Simulation summary

CuIn4S8Sn (R3m) by DFT-r2SCAN => states at the Fermi level per eV per atom of its element (Cu 3d) 0.089, states at the Fermi level per eV per atom of its element (In 5s) 0.042, states at the Fermi level per eV per atom of its element (In 5p) 0.026, states at the Fermi level per eV per atom of its element (Sn 5s) 0.69, states at the Fermi level per eV per atom of its element (Sn 5p) 0.031, states at the Fermi level per eV per atom of its element (S 3p) 0.15
Cu7Se4 (R-3m) by DFT-r2SCAN => shear modulus 6 GPa, Young's modulus 17 GPa
As2P3TeY6 (C2/m) by DFT-r2SCAN => resistivity times mean free path along worst axis 50.0 ×10⁻¹⁶ Ω m²
BaGa6Mg2 (Immm) by DFT-r2SCAN => resistivity times mean free path along worst axis 27.9 ×10⁻¹⁶ Ω m²
copper pyroarsenate (C2/m) by r²SCAN shifted to the HSE06 gap => onset of direct absorption at 1 per μm 3.68 eV, computed onset above band gap 0.30 eV, onset of direct absorption at 10 per μm 3.75 eV, direct absorption at 589 nm 0.00 per μm, efficiency of an ideal solar cell 0.5 μm thick by direct absorption 0.6 %
Cl8CsH2Sb (P-1) by r²SCAN+rVV10 => energy above hull 10 meV/atom, cohesive energy 2.69 eV/atom, density 2.93 g/cm³, formation energy with spin-orbit coupling -1.128 eV/atom
film of AgLaOS(001) (P4/nmm) on MgO(100) (Fm-3m), fit 2 by r²SCAN+rVV10 => work of separation 0.804 J/m², shortest distance across 2.38 Å, interface dipole 0.836 eV
VW2CN2 (Amm2) by BLYP (remark: doubtful: it includes the strain energy of another functional's geometry) => energy of formation -0.5 eV/atom
zinc-blende AlAs (F-43m), start: r²SCAN by GW (G0W0@r²SCAN) => computed band gap 2.4 eV; vs observed: band gap 2.2 eV (zinc blende, 300 K)
Ru6Si5Zr (Cmmm) by AM05 => computed band gap 0.0 eV
C14H16N2O2S (P-1) by r²SCAN+rVV10 => energy above hull 163 meV/atom, cohesive energy 4.85 eV/atom, density 1.47 g/cm³
ReS8VW2 (Pmm2), substitutional Br on the S site (site 4 of 4), 1 out of 16 by r²SCAN+D3(BJ) => substitution energy 1.3 eV
B8 magnesium telluride, positive charge carriers (holes) by r²SCAN + spin-orbit coupling (remark: The undoped crystal's own electrons and holes change the coefficient by 10 μV/K or more up to 10¹⁸ per cm³ at 900 K, and the second set's often at heavier doping and lower temperature too. Those values hang on the gap, and on giving electrons and holes the same relaxation time. r2SCAN usually makes a gap too narrow. HSE06 gives these bands a gap of 1.24 eV) => highest power factor over relaxation time (300 K) 6.3 ×10¹⁰ W/(m K² s), highest power factor over relaxation time (600 K) 19 ×10¹⁰ W/(m K² s), highest power factor over relaxation time (900 K) 36 ×10¹⁰ W/(m K² s)
MgZnSe2 (Pmn21), (110) surface, ending in MgZnSe2 over MgZnSe2 by r²SCAN+rVV10 => surface energy 0.5 J/m2
Ga6MgY (P4/mmm) by DFT-r2SCAN => resistivity times mean free path along worst axis 9.69 ×10⁻¹⁶ Ω m²
Br5Cl6Sb (P-1) by r²SCAN+rVV10 => energy above hull 0.0 meV/atom, cohesive energy 1.99 eV/atom, density 3.40 g/cm³, formation energy with spin-orbit coupling -0.479 eV/atom
CuNTi2 (Cmcm) by DFT-r2SCAN => permittivity at 633 nm (ε1) -0.30, permittivity at 633 nm (ε2) 19
TlVO(SO4)2 (P212121) by DFT-r2SCAN => energy above hull 0.0 meV/atom, cohesive energy 4.61 eV/atom, density 4.15 g/cm³, formation energy with spin-orbit coupling -1.658 eV/atom
RbPbAlTe3 (Cmcm) by r²SCAN+rVV10 => energy above hull 41 meV/atom, cohesive energy 3.30 eV/atom, density 5.33 g/cm³, formation energy with spin-orbit coupling -0.727 eV/atom
Ir3MnSc2 (P-3m1) by PET-OMat-S (machine-learned potential) => bulk modulus 167 GPa
HgMn4O5 (I4/m), fixed Cd4HgO5 cell by DFT-HSE06 => computed band gap 0.0 eV
K2CePaS4 (P2/m) by r²SCAN+rVV10 => energy of formation -1.9 eV/atom
GeNV3 (Cmcm) by DFT-r2SCAN (remark: metallic, and in good metals electrons carry most of the heat) => bulk over shear modulus 2.49, longitudinal sound speed 6.90 km/s, transverse sound speed 3.53 km/s, mean sound speed 3.95 km/s, Debye temperature 518 K, minimum lattice thermal conductivity 1.5 W/(m K)
skutterudite LaP12Ru4 by DFT-r2SCAN => shear modulus 110 GPa, Young's modulus 272 GPa